Calculations on K₂LiScH₆ (Fm3̄m) (ISPIN = 1) with r²SCAN yield a formation energy per atom of -0.39 eV/atom. Calculations on a two-dimensional (2D) nanosheet of CdI2-type germanium(II) iodide (P3̄m1) (2L) with r²SCAN+rVV10 yield a cleavage energy Ecl of 0.22 J/m². Calculations on Cs₂SrBr₂Cl₂ (I4/mmm) with r²SCAN+rVV10 yield a net spin moment of 0.00 μB/atom. Calculations on Rb₅K₇Se₆ (Amm2) with r²SCAN+rVV10 (remark: without LO-TO splitting) yield a highest phonon wavenumber at q = 0 (without LO–TO splitting) of 164 cm⁻¹. Calculations on Hg₂Mo₄Te₃Se₅ (Pm) with r²SCAN+rVV10 yield a formation energy per atom of -0.47 eV/atom. Calculations on Zr₃Te₂S₂Cl₄ (P2/m) with HSEsol yield a net spin moment of 0.00 μB/atom. With GGA-PBEsol, we obtain for GaGeTe (R-3m) a calculated band gap of 0.10 eV. With r²SCAN, we obtain for neutral antisite As on the In sublattice (AsIn) (site 4 of 6) in In₆Ga₂PAs₇ (Pm) (supercell size: 32 atoms, reference: pure elements) a defect formation energy of 2.15 eV. Calculations on a neutral Al vacancy (VAl) (site 4 of 4) in Ti₂NbAl₉ (P1̄) (supercell size: 24 atoms, reference: pure elements) with GGA-PBE (remark: doubtful: it relaxed to a cell whose proportions differ from the given one's by over 8%) yield a defect formation energy of 2.37 eV. With SevenNet-l3i5 (machine-learned potential), we obtain for ZrPtGe (F4̄3m) (uniaxially strained by -1% along [110]) a lowest optical phonon frequency at Γ (imaginary shown as negative) of 168.8 cm⁻¹. Calculations on NiAgCu₂ (I4/mmm) with optB88-vdW yield a cell volume per atom of 13.1 Å3/atom. Calculations on a Zr₂Ni(001) slab (I4/mmm) (ISPIN = 1) with r²SCAN yield a work function φ of 4.12 eV.